First-principles data

At the derived from a calculation of effective masses (r2SCAN on HSE06+D3's structure, without spin-orbit coupling) level, TlHS (Cmc21) shows a mean hole mass within the layers in r2SCAN of 0.32 mₑ.